First-principles data

CdAg<sub>2</sub>SiSe<sub>3</sub>S [Cm]; r2SCAN+rVV10; volume 24 Å³ per atom